{"formula": "Fm-3m BaSe(100) on Fm-3m Rb2S(111)", "xc": "r²SCAN+rVV10", "W_sep [J m-2]": 0.34, "smallest cross-interface atomic separation [Å]": 3.27, "interface dipole potential step ΔV [eV]": 1.54}
{"formula": "potassium hydride (100)/yttrium scandate (001), fit 2", "xc": "r²SCAN+rVV10", "W_sep [J m-2]": 0.606, "smallest cross-interface atomic separation [Å]": 2.31, "interface dipole potential step ΔV [eV]": -2.21}